First-principles data

Crystal	Symmetry	System	Theory	Result
Cu	Fm3̄m, cubic	+2.25% biaxial strain in the (001) plane, other dimensions held	GGA-PBE	resistivity–mean free path product in the basal plane 6.949 10⁻¹⁶ Ω m²; ρ0 × λ (∥ c) 7.038 10⁻¹⁶ Ω m²; energy difference ΔE with respect to the unstrained lattice 10.11 meV/atom; average of the two in-plane principal stresses (tension taken as positive) 5.716 GPa
AlB2-type MgB₂	P6/mmm, hexagonal	at 20 GPa	DFT-LDA	resistivity–mean free path product in the basal plane 7.773 10⁻¹⁶ Ω m²; ρ0 × λ (∥ c) 8.671 10⁻¹⁶ Ω m²